DFT results

Ba$_3$Sb$_2$O$_6$ [P$\bar{1}$]; r2SCAN; modulus of rigidity (G): 20 GPa; Young's modulus E: 53 GPa
Ca6Al7 [R-3m]; r2SCAN; spectral reflectance R(λ) at 450 nm: 55 %; spectral reflectance R(λ) at 550 nm: 61 %; spectral reflectance R(λ) at 633 nm: 61 %; spectral reflectance R(λ) at 650 nm: 63 %
MgCu$_2$(100)/Ti$_5$Si$_4$(001) junction; r2SCAN+rVV10; work of separation: 3.48 J m⁻²; shortest interatomic distance across the interface: 2.29 angstrom; work function difference (MgCu$_2$ minus Ti$_5$Si$_4$): 0.744 eV
SnTe(111)/PbI$_2$(0001) [4H polytype] junction; r2SCAN+rVV10; work of separation: 0.237 J m⁻²; shortest interatomic distance across the interface: 3.66 angstrom; interfacial dipole energy: 0.232 eV